Computed values

With DFT (LDA), we obtain for Ba2SrSiCl2 (space group Immm) a cell volume V (Z = 2) of 369.8 Å³.